DFT results

Calculations on AgIn2Te3I (Cm) with r²SCAN+rVV10 yield a mass density of 5.56 g/cm^3, a signed distance to the hull of all other phases (positive above) of 19 meV atom⁻¹ and a cohesive energy E<sub>c</sub> of 2.88 eV/atom. Calculations on FeGe (iron germanide) (I-4m2) (non-spin-polarized) with DFT-r2SCAN yield a mass density of 7.72 g/cm^3, a cohesive energy E<sub>c</sub> of 3.39 eV/atom and a density of states at the Fermi level of 2.241 per eV per atom. With r²SCAN+U, we obtain for FeB<sub>2</sub>O<sub>4</sub> (Pc) a mass density of 3.90 g/cm^3 and a signed distance to the hull of all other phases (positive above) of 45 meV atom⁻¹. With DFT-r2SCAN, we obtain for Co<sub>9</sub>P (C2/m) a mass density of 8.59 g/cm^3, a cohesive energy E<sub>c</sub> of 4.64 eV/atom and a density of states at the Fermi level of 0.68 per eV per atom. With DFT-r2SCAN, we obtain for Ti5Al8 (C2/m) a mass density of 3.62 g/cm^3, a cohesive energy E<sub>c</sub> of 4.38 eV/atom and a density of states at the Fermi level of 0.53 per eV per atom. With DFT-r2SCAN, we obtain for Ni<sub>3</sub>Pr<sub>2</sub>As<sub>4</sub> (P-4m2) a mass density of 7.67 g/cm^3, a signed distance to the hull of all other phases (positive above) of 20 meV atom⁻¹ and a density of states at the Fermi level of 0.39 per eV per atom. With r²SCAN+rVV10, we obtain for zinc-blende lithium iodide (F-43m) a mass density of 3.46 g/cm^3, a signed distance to the hull of all other phases (positive above) of -943 meV atom⁻¹ and a cohesive energy E<sub>c</sub> of 2.90 eV/atom. As measured, LiI (Fm-3m) has a cohesive energy of 2.8 eV per atom (from formation heats). As measured, LiI (cubic, Fm-3m) has a density of 4.08 g/cm³. With r²SCAN+rVV10, we obtain for AlGeSe (P63mc) a mass density of 4.09 g/cm^3, a signed distance to the hull of all other phases (positive above) of 13 meV atom⁻¹ and a cohesive energy E<sub>c</sub> of 4.08 eV/atom.